Compound  Space group  Functional  Result
CaLaPd2Zn2  P-3m1  r2SCAN  size of the La NMR quadrupolar coupling C_Q 21.6 MHz; frequency of the uppermost La NQR line 4.63 MHz; palladium electric field gradient (V_zz) 7.60 ×10²¹ V/m²; Pd quadrupolar asymmetry parameter η_Q 0.00; size of the Pd NMR quadrupolar coupling C_Q 121 MHz; frequency of the uppermost Pd NQR line 36.4 MHz
LaCrGe3  P63/mmc  r2SCAN  size of the Cr NMR quadrupolar coupling C_Q 4.71 MHz; frequency of the uppermost Cr NQR line 2.35 MHz; germanium electric field gradient (V_zz) -2.69 ×10²¹ V/m²; Ge quadrupolar asymmetry parameter η_Q 0.11; size of the Ge NMR quadrupolar coupling C_Q 12.7 MHz; frequency of the uppermost Ge NQR line 2.12 MHz
La2Cu4GaAl  P-3m1  r2SCAN  size of the Ga NMR quadrupolar coupling C_Q 17.0 MHz; frequency of the uppermost Ga NQR line 8.48 MHz; aluminum electric field gradient (V_zz) 1.87 ×10²¹ V/m²; Al quadrupolar asymmetry parameter η_Q 0.00; size of the Al NMR quadrupolar coupling C_Q 6.64 MHz; frequency of the uppermost Al NQR line 1.99 MHz
Li2CoMn(PO4)2  P21/m  r²SCAN+U  size of the Mn NMR quadrupolar coupling C_Q 25.5 MHz; frequency of the uppermost Mn NQR line 7.47 MHz
K2CeI4Cl2  C2/m  r²SCAN+rVV10  size of the Cl NMR quadrupolar coupling C_Q 3.62 MHz; frequency of the uppermost Cl NQR line 1.82 MHz
SrPdGa3  I4mm  r2SCAN  size of the Pd NMR quadrupolar coupling C_Q 30.1 MHz; frequency of the uppermost Pd NQR line 9.03 MHz
Cu2HgMnS4  I-42m  r2SCAN  size of the Mn NMR quadrupolar coupling C_Q 16.7 MHz; frequency of the uppermost Mn NQR line 5.00 MHz; sulfur electric field gradient (V_zz) 3.19 ×10²¹ V/m²; size of the S NMR quadrupolar coupling C_Q 5.35 MHz; frequency of the uppermost S NQR line 2.68 MHz
MgIn5Ga  P4/mmm  r2SCAN  size of the Ga NMR quadrupolar coupling C_Q 3.76 MHz; frequency of the uppermost Ga NQR line 1.88 MHz
CaMnF4  P4/nbm  r²SCAN+U  size of the Mn NMR quadrupolar coupling C_Q 16.1 MHz; frequency of the uppermost Mn NQR line 4.83 MHz; fluorine electric field gradient (V_zz) 2.76 ×10²¹ V/m²; F quadrupolar asymmetry parameter η_Q 0.04
Tl5S2Br  I4/mcm  r²SCAN+rVV10  size of the Br NMR quadrupolar coupling C_Q 34.7 MHz; frequency of the uppermost Br NQR line 17.4 MHz
Ag2Mn(BO3)2  R-3  r²SCAN+U  size of the O NMR quadrupolar coupling C_Q 4.97 MHz; frequency of the uppermost O NQR line 1.37 MHz
TiNi9As2  P4/mmm  r2SCAN  size of the As NMR quadrupolar coupling C_Q 13.8 MHz; frequency of the uppermost As NQR line 6.88 MHz